First-principles data

formula, space group, system, method, ⟨δ⟩ relative to Ru metal [mm/s]
Ta6MnRu5, Immm, 99Ru nuclear gamma resonance (NGR) spectrum, r²SCAN, 0.00